{"compound": "Rb6SeBr2Cl2", "space_group": "C2/m", "method": "r²SCAN+rVV10 shifted to the HSE06 gap", "theoretical excess of the optical onset over the energy gap [eV]": 0.07, "lowest photon energy with direct absorption coefficient α_dir ≥ 10 μm⁻¹ [eV]": 3.17, "589 nm absorption coefficient due to k-conserving transitions [per μm]": 0.00, "ideal solar cell efficiency for a 0.5 μm thick absorber with direct absorption only [%]": 10.4}